## CaNi2Zr2 (I4/mmm, tetragonal)
r²SCAN results
unit cell volume (Z = 2): 201.8 Å³